First-principles data

At the r2SCAN meta-GGA level, a neutral Ir vacancy in Sc2VIr5B2 in P4/mbm (site 2c at 0 0.5 0.5, Ir-rich) shows an unrelaxed E<sub>form</sub> of 2.26 eV and a change in total magnetization of 0.0 μB.
According to r2SCAN meta-GGA, Nb<sub>3</sub>Fe<sub>8</sub>Ga in R3m has a V/N of 13 Å³/atom.
According to HSE06 + SOC, conduction-band electrons in scheelite LuVO<sub>4</sub> has a max. power factor/τ (T = 300 K) of 6.9 ×10¹⁰ W/(m K² s), a max. power factor/τ (T = 600 K) of 20 ×10¹⁰ W/(m K² s) and a max. power factor/τ (T = 900 K) of 27 ×10¹⁰ W/(m K² s).
According to evGW@r2SCAN, Li<sub>2</sub>Tl<sub>2</sub>STe<sub>3</sub> in C2 ((001) in-plane biaxial strain of -0.5%) has a calculated band gap of 1.7 eV.
At the r2SCAN meta-GGA level, LuRhAl in Pnma shows a plasma frequency of 3.9 eV, a root mean square electron velocity on the Fermi surface of 0.45 ×10⁶ m/s, a density of states at the Fermi level for both spins of 0.51 per eV per atom, an EPC constant λ of 0.49, an electron–phonon transport coupling constant λ<sub>tr</sub> of 0.50 and a phonon energy ħω where cumulative λ<sub>tr</sub>(ω) reaches λ<sub>tr</sub>/2 of 12 meV.
At the r2SCAN+rVV10 with HSE06 band edges level, a film of RbTmO<sub>2</sub>(10-14) [R-3m] on SrBi<sub>2</sub>O<sub>4</sub>(100) [C2/m] (remark: 4f levels left out) shows a valence-band edge of RbTmO<sub>2</sub> above that of SrBi<sub>2</sub>O<sub>4</sub> of 0.254 eV and a conduction-band edge of RbTmO<sub>2</sub> above that of SrBi<sub>2</sub>O<sub>4</sub> of 1.84 eV.
According to DFT (PBEsol), SnGa<sub>2</sub>GeP<sub>4</sub> in Fmm2 has a N(E) within ~0.2 eV of E<sub>F</sub> of 0.250 states/eV per atom.
According to r2SCAN meta-GGA, KCuPO<sub>4</sub> in P2<sub>1</sub> has a minimum P–O interatomic distance of 1.51 angstrom, a minimum Cu–O interatomic distance of 1.90 angstrom and a minimum K–O interatomic distance of 2.64 angstrom.
At the r2SCAN meta-GGA level, the TlInSe(100) surface in C2/m (t<sub>film</sub> = 16.2 Å) shows a N(E) within ~0.2 eV of E<sub>F</sub> of 0.097 states/eV per atom.
According to r2SCAN with HSE06 band edges, the AlGaN<sub>2</sub>(000-1)–niobium interface (remark: this method failed its lab check) has a Schottky barrier height for electrons of 1.62 eV and a Schottky barrier height for holes of 2.56 eV.
According to r2SCAN meta-GGA, La2CuAg in Pmc21 has a 4d orbital population per Ag atom (occupied states) of 9.7 and an occupied Ag 4d band center relative to the Fermi level of -5.45 eV.
According to r2SCAN meta-GGA, the Sc<sub>2</sub>Au(102) surface in Pnma has a surface energy γ of 1.5 J/m2.